compound  space group  functional  mean ε_∞
Rb2Si2O5  C2/c  r2SCAN  2.35